Simulation summary

At the r2SCAN meta-GGA level, WZrNiN₄ in Cmcm, no. 63 shows a volume of 13 Å³ per atom. According to r2SCAN meta-GGA, BeCaSe₂ in Fdd2, no. 43 has a volume of 22 Å³ per atom.